Calculated properties

trigonal NaTlF4 (P3_121, no. 152) by HSE06 hybrid DFT -> computed least direct gap 4.28 eV, computed band gap with spin-orbit coupling 4.23 eV, computed least direct gap with spin-orbit coupling 4.25 eV
trigonal Cs3KRu2O8 (P-3m1, no. 164) by HSE06 hybrid DFT -> computed least direct gap 2.67 eV
AgCuBr4 (C2/c) by HSE06 hybrid DFT -> computed least direct gap 1.09 eV
hexagonal calcium zinc oxysulfide (P6_3mc, no. 186), on the r2SCAN structure by G0W0@PBE -> computed least direct gap 4.28 eV; vs expt.: band gap = 3.7 eV (hexagonal)
Sr2BiFeO6 (Fm-3m) by HSE06 hybrid DFT -> computed least direct gap 1.47 eV, computed band gap with spin-orbit coupling 1.50 eV
trigonal Rb3AmV2O8 (P-3m1, no. 164) by r2SCAN meta-GGA -> computed least direct gap 0.70 eV, computed band gap with spin-orbit coupling 0.38 eV
monoclinic BaPd2Se4 (P2_1/m, no. 11) by HSE06 hybrid DFT -> computed least direct gap 1.24 eV, computed band gap with spin-orbit coupling 1.09 eV
monoclinic LaZrTa3O11 (C2, no. 5) by HSE06 hybrid DFT -> computed least direct gap 5.07 eV, computed band gap with spin-orbit coupling 4.85 eV
orthorhombic CsCuRhF6 (Imma, no. 74) by HSE06 hybrid DFT -> computed least direct gap 3.27 eV
monoclinic potassium fluorotantalate (P2_1/c, no. 14) by HSE06 hybrid DFT -> computed least direct gap 7.96 eV, computed band gap with spin-orbit coupling 7.89 eV, computed least direct gap with spin-orbit coupling 7.89 eV
NaSmCoWO6 (P21) by HSE06 hybrid DFT (remark: 4f levels left out) -> computed least direct gap 3.59 eV
trigonal Tl3PbMn2Cl9 (P-3m1, no. 164) by HSE06 hybrid DFT -> computed least direct gap 4.39 eV, computed band gap with spin-orbit coupling 3.93 eV
LiAcZr2N4 (Cmcm) by HSE06 hybrid DFT -> computed least direct gap 1.14 eV, computed band gap with spin-orbit coupling 0.87 eV, computed least direct gap with spin-orbit coupling 1.14 eV
orthorhombic Cu2CdSnTe2S2 (Fmm2, no. 42) by HSE06 hybrid DFT -> computed least direct gap 0.56 eV, computed band gap with spin-orbit coupling 0.49 eV, computed least direct gap with spin-orbit coupling 0.49 eV
triclinic KH2S3 (P1, no. 1) by HSE06 hybrid DFT -> computed least direct gap 3.23 eV
orthorhombic copper(II) oxide (Cccm, no. 66) by HSE06 hybrid DFT -> computed least direct gap 2.80 eV, density 6.71 g/cm³, energy above competing phases 90 meV/atom; vs expt.: CuO (C2/c): density = 6.569 g/cm³ (298 K)